First-principles data

When p-type transport in ordered Ba0.5Sr0.5AgSeF [P4mm, no. 99] is calculated with HSE06 + spin-orbit coupling, the (S²σ/τ)_max at T = 300 K is 6.4 ×10¹⁰ W/(m K² s), the (S²σ/τ)_max at T = 600 K is 19 ×10¹⁰ W/(m K² s) and the (S²σ/τ)_max at T = 900 K is 31 ×10¹⁰ W/(m K² s).

We ran PBEsol+DMFT on Pd6CoFe [P4/mmm, no. 123] (pressure: 7.5 GPa) and found that its maximum dynamically screened moment of a d shell in the paramagnetic state is 2.970 Bohr magnetons and its max. d-shell μ_inst is 3.089 Bohr magnetons.